With r2SCAN, we obtain for NbFe4Si2 (P42/mnm) a net moment of 1.3 μB per atom.
With r2SCAN, we obtain for HfTaMn4 (P-6m2) a field gradient Vzz (Hf) of -4.54 ×10²¹ V/m², a field gradient's asymmetry (Hf) of 0.37, a quadrupole coupling size (Hf) of 370 MHz, a highest NQR line (Hf) of 78.2 MHz, a field gradient Vzz (Ta) of -11.3 ×10²¹ V/m² and a field gradient's asymmetry (Ta) of 0.28.
With r2SCAN, we obtain for Hf3Cu4Ge2 (P-62m) a states at the Fermi level of 0.32 per eV per atom.
With r2SCAN, we obtain for Zr2ZnSi (Amm2) a states at the Fermi level of 0.56 per eV per atom.
With r2SCAN+rVV10 shifted to the HSE06 gap, we obtain for Pt(NH3)2(NO2)2 (C2/m) an onset of direct absorption at 1 per μm of 3.96 eV, a computed onset above band gap of 0.21 eV, an onset of direct absorption at 10 per μm of 5.04 eV, a direct absorption at 589 nm of 0.00 per μm and an efficiency of an ideal solar cell 0.5 μm thick by direct absorption of 0.0 %.
Calculations on an Al substitutional on Ge in Ag2BeGeS4 (I-4) (at the chemical potential limit most favorable to the defect) with r2SCAN with HSE06 band edges yield a formation energy with Fermi level at valence band top (charge +1) of 1.39 eV, a formation energy with Fermi level at valence band top (charge 0) of 1.21 eV and a formation energy with Fermi level at valence band top (charge -1) of 1.40 eV.
Calculations on TiPt2Zn3 (C2/m) with r2SCAN yield a wavelength (dip in reflectance) of 450 nm and a reflectance (dip in reflectance) of 53 %.
With r2SCAN, we obtain for Au4Sn5Bi (Immm) a volume of 26 Å³ per atom.